Computed values

We ran r2SCAN with spin–orbit coupling on Bi2MgS4 (C2/m) and found that its intrinsic σ/τ along the most conductive axis at 900 K is 0.0024 ×10¹⁸ per Ω m s, its undoped σ/τ along the second-best conducting axis at 900 K is 0.00074 ×10¹⁸ per Ω m s and its intrinsic conductivity per relaxation time σ/τ at 900 K along the least conductive axis is 0.00052 ×10¹⁸ per Ω m s.
When hexagonal Y3IrAgAuIn3 (P-6) is calculated with r2SCAN, the ρ × λ (worst axis) is 33.5 ×10⁻¹⁶ Ω m².
We ran r2SCAN shifted to the HSE06 gap on rhombohedral Na2Pb(SeO4)2 (R-3m) and found that its zero-frequency electronic refractive index is 1.81, its ion-clamped dielectric constant is 3.28, its real part of the complex refractive index at 589 nm is 1.84, its zero-frequency electronic birefringence Δn(0) is 0.001, its Δn(589 nm) is 0.001 and its ν_d is 39.
We ran r2SCAN on rhombohedral MgIn2IrO6 (R3) and found that its electron eff. mass (ab plane) is 4.6 m0.
When orthorhombic Au2AgSn (Pmmn) is calculated with r2SCAN, the Au 5d orbital occupancy per atom is 9.7, the Au 5d-band center vs. E_F (occupied states) is -4.65 eV, the Ag 4d orbital occupancy per atom is 9.8, the Ag 4d-band center vs. E_F (occupied states) is -4.86 eV, the Sn 5s orbital occupancy per atom is 1.7 and the Sn 5s-band center vs. E_F (occupied states) is -7.20 eV.
When 1T-NbS2 (P-3m1) is calculated with r2SCAN+D3(BJ), the density of states N(E) averaged over approximately E_F ± 0.2 eV is 0.606 states/eV per atom, the Fermi-surface average of v_F is 4.475 10⁵ m/s, the G_H is 33.34 GPa, the E_VRH is 81.09 GPa, the total energy with respect to the P63/mmc structure is 21.21 meV per atom and the Poisson's ratio ν_H in the Hill approximation is 0.216.
We ran r2SCAN+D4 on ikunolite (Bi4S3) (R-3m) and found that its bulk elastic modulus is 32 GPa.
We ran r2SCAN on tetragonal ZrNi5P (P4/mmm) and found that its Zr 4d partial density of states at the Fermi level per eV per Zr atom is 0.32, its Ni 3d partial density of states at the Fermi level per eV per Ni atom is 0.44 and its P 3p partial density of states at the Fermi level per eV per P atom is 0.38.
We ran r2SCAN with HSE06 band edges on the Ca vacancy in oldhamite (CaS) and found that its ZPL of the conduction-band-to-defect transition (initial charge state -1) is 2.40 eV, its Franck–Condon shift for electron capture at charge -1 is 0.54 eV, its mean energy of the phonons coupled to electron capture by a center of charge -1 is 32 meV, its Huang–Rhys factor S (lower bound, electron capture, q = -1) is 17.0, its classical electron capture barrier for charge state -1 is 1.61 eV and its luminescence peak if a centre of charge -1 captures an electron radiatively is 1.86 eV.
When alpha-MgH2 (P4_2/mnm) is calculated with PET-MAD (a learned potential that was trained on r2SCAN), at its own relaxed structure and not DFT's, the E_form is -0.27 eV per atom. When MgH2 (P42/mnm) is measured, the formation enthalpy is -75.3 kJ/mol (rutile).
We ran r2SCAN+U on orthorhombic BaNiF5 (P2_12_12_1) (calculated at 300 K) and found that its κ_L ∥ a (within one 100 nm grain) is 1.3 W m⁻¹ K⁻¹, its lattice thermal conductivity along the b axis within a single 100 nm grain is 1.3 W m⁻¹ K⁻¹ and its lattice contribution to the thermal conductivity along c within one grain of size 100 nm is 1.3 W m⁻¹ K⁻¹.
When orthorhombic Sr2TcO3N (Cmcm) is calculated with HSE06, the largest sphere-integrated Tc moment magnitude is 0.75 μB and the largest sphere-integrated N moment magnitude is 0.30 μB.
When Sc2AsS (R-3m) (spin-orbit: if heavy) is calculated with isotropic Eliashberg theory in r2SCAN, the T_c from the isotropic Eliashberg equations using r2SCAN with any SOC correction applied is 0.0 K.
We ran PBEsol on hexagonal KCdGeO3F (P-6m2) (at the lattice parameters of KSrGeO3F) and found that its theoretical direct gap E_g,dir is 0.604 eV.
We ran r2SCAN+rVV10 on NaMn(SCN)3·3H2O (P-3) and found that its principal EFG component V_zz at the Mn site is 2.08 ×10²¹ V/m², its EFG asymmetry (Mn) is 0.00, its magnitude of e²qQ/h at the Mn site is 16.6 MHz, its highest zero-field quadrupole resonance frequency of the Mn nuclei is 4.99 MHz, its principal EFG component V_zz at the C site is -3.43 ×10²¹ V/m² and its EFG asymmetry (C) is 0.12.
When free carriers (electrons) in tetragonal BeZnSn2As4 (I-42m) is calculated with r2SCAN with spin–orbit coupling (remark: The undoped crystal's own electrons and holes change the coefficient by 10 μV/K or more up to 10¹⁸ per cm³ at 600 K and up to 10¹⁹ at 900 K, and the second set's often at heavier doping and lower temperature too. Those values hang on the gap, and on giving electrons and holes the same relaxation time. r2SCAN usually makes a gap too narrow. HSE06 gives these bands a gap of 0.73 eV), the thermoelectric power at 900 K and a carrier density of 1e+18 cm⁻³ is -207 μV K⁻¹, the thermoelectric power at 900 K and a carrier density of 1e+19 cm⁻³ is -266 μV K⁻¹ and the thermoelectric power at 900 K and a carrier density of 1e+20 cm⁻³ is -135 μV K⁻¹.
When tetragonal Ti2CuZn5 (I4/mmm) is calculated with r2SCAN, the mean imaginary dielectric constant ε₂ due to interband transitions at wavelengths of 800 to 2500 nm is 19.
We ran r2SCAN+rVV10 on tetragonal Na5ICl4 (I4/m) and found that its electron eff. mass (ab plane) is 0.38 m0 and its electron effective mass along [001] is 0.37 m0.
We ran r2SCAN+rVV10 on monoclinic YZrTe3 (C2/m) and found that its CIELAB lightness is 66, its a* coordinate in CIELAB color space is 1, its yellowness (b*) is 2 and its CIELAB chroma C* is 2.
When monoclinic Cu2HfTe2Se (C2/m) is calculated with r2SCAN, the average electron effective mass is 0.61 m0.
When tetragonal Ti8CuAgZn2 (I4/mmm) is calculated with TM (remark: doubtful: it includes the strain energy of another functional's geometry), the E_form is -0.11 eV per atom.
We ran MS2 on Ti3Ru3GeSi2 (P-62m) and found that its density of states N(E) averaged over approximately E_F ± 0.2 eV is 0.542 states/eV per atom.
When triclinic KHg2VBr8 (P-1) is calculated with r2SCAN+rVV10 shifted to the HSE06 gap, the zero-frequency electronic refractive index is 1.99, the ion-clamped dielectric constant is 3.96, the real part of the complex refractive index at 589 nm is 2.07, the zero-frequency electronic birefringence Δn(0) is 0.188, the Δn(589 nm) is 0.215 and the direct absorption edge (α = 1 μm⁻¹) is 2.54 eV.
We ran r2SCAN on monoclinic Cu2GeSe3 (Cc) and found that its average phonon frequency ⟨ω⟩ is 149 cm-1, its Debye temperature θ_D from the average phonon frequency is 285 K, its largest phonon band gap is 18 cm-1, its zero-point vibrational energy is 27.6 meV per atom and its c_v at 298 K is 0.326 J/g·K. Experiment gives Cu2GeSe3 (Imm2) a Debye temperature of 168 K.